| formula | space group | functional | remark | formation energy per atom [eV per atom] |
|---|---|---|---|---|
| NbPdSi | P-62m | DFT (LDA) | doubtful: it includes the strain energy of another functional's geometry | -0.7 |